Calculated properties

Ca6YSe8 in No. 225 by r²SCAN+rVV10 → DOS at E_F 0.48 per eV per atom
TbRu2CP in Cmcm by r²SCAN → DOS at E_F 0.30 per eV per atom